Computed values

HSE predicts that tetragonal Er₄Cu₅P₇ (space group #121) (remark: 4f levels left out) has a calculated band gap of 0.00 eV.
r²SCAN+U+rVV10 predicts that trigonal Cs₂NaCrI₆ (space group #164) has a calculated band gap of 1.25 eV.
GW (G₀W₀@HSE06) gives orthorhombic Ag₂ZnSnTe₂S₂ (space group #42) a calculated band gap of 0.51 eV.
HSE gives monoclinic PtTeSe₄ (space group #12) a calculated band gap of 0.08 eV.
GGA-PBEsol predicts that monoclinic InB₃P₄ (space group #8) has a calculated band gap of 0.00 eV.
HSE gives Hf(HPO3)2 (space group P-3) a calculated band gap of 6.97 eV.
r²SCAN predicts that orthorhombic Li₂HfSe₂S (space group #71) has a calculated band gap of 1.20 eV.
r²SCAN+rVV10 predicts that tetragonal HgGeSb₂ (space group #122) has a calculated band gap of 0.00 eV.
HSE gives TiPdAl (space group P63/mmc) (+2% biaxial strain in the (0001) plane, other dimensions held) a calculated band gap of 0.00 eV.
r²SCAN predicts that monoclinic Mo₂P₃As (010) (space group #8) (film thickness 6.3 Å) has a calculated band gap of 0.00 eV.
HSE predicts that orthorhombic Cs₂Rb₃Na₂Ag₈V₅O₂₀ (space group #23) has a calculated band gap of 3.09 eV.
GW (G₀W₀@HSE06) predicts that rhombohedral H₄GeNCl₃ (space group #146) (0.5 GPa) has a calculated band gap of 4.44 eV.
DD-PBE0 gives monoclinic C₁₀H₆O₆ (space group #15) (6 GPa) a calculated band gap of 3.72 eV.
HSE predicts that orthorhombic YInSi (space group #63) has a calculated band gap of 0.00 eV.
GW (G₀W₀@r²SCAN) gives rhombohedral Sr₃Nb₂O₈ (space group #166) a calculated band gap of 6.47 eV.
LDA predicts that orthorhombic SrCdO₂ (space group #62) (constrained to the SrZnO₂ lattice) has a calculated band gap of 0.84 eV.